Simulation summary

We ran r²SCAN on LaTaN3 (Cm) and found that its energy separation between the two highest valence bands is 0.12 eV.